Computed values

Within HSE06, RaSrTi2O6 (I4mm) is found to have a mean atomic volume of 12.9 Å3/atom.
Within PET-OMAD-S+D3(BJ) (machine-learned potential), Sb4Se3 (R-3m) (+1.5% biaxial strain in the (0001) plane) is found to have a strain energy of 1.220 meV atom⁻¹ and an average in-plane normal stress (+ tensile, − compressive) of 0.610 GPa.
barium manganese niobium oxide (Ba₃MnNb₂O₉) (P3̄m1) was studied in r2SCAN+U, where its E_hull equals 0.0 meV atom⁻¹ and its mass per unit volume equals 6.27 g/cc. As measured, it has a density of 6.337 g/cm³ (perovskite, theoretical density from lattice constants).
Within r2SCAN+rVV10, C₁₃H₁₇N₃O (Cc) is found to have an elastic constant C11 of 30.3 GPa, an elastic constant C12 of 5.0 GPa, an elastic constant C13 of 6.3 GPa, an elastic constant C22 of 15.1 GPa, an elastic constant C23 of 12.4 GPa and an elastic constant C33 of 19.9 GPa.